Simulation summary

We ran r²SCAN+rVV10 on Cu2BiTe2 (P63/mmc) and found that its σ_abs/V for a small spherical nanoparticle in water at λ = 400–700 nm is 13 μm²/μm³ and its σ_abs/V for a small spherical nanoparticle in water at λ = 700–1350 nm is 3.1 μm²/μm³.
When C12H22Cl2CoN2O12 (P-1) is calculated with r²SCAN+U+rVV10, the N-site V_zz is -8.44 ×10²¹ V/m², the asymmetry parameter of the electric field gradient at N is 0.08, the magnitude of the N quadrupole coupling constant is 4.17 MHz, the highest nuclear quadrupole resonance frequency of nitrogen is 3.21 MHz, the Co-site V_zz is -11.5 ×10²¹ V/m² and the asymmetry parameter of the electric field gradient at Co is 0.68.